Formula; Theory; Correction by diffusion Monte Carlo to the cohesive energy [eV per atom]
alpha-Li₃N; diffusion Monte Carlo on cohesion (with LDA's fixed nodes, against r2SCAN); 0.01
hexagonal Li₃P; diffusion Monte Carlo on cohesion (with LDA's fixed nodes, against r2SCAN); 0.03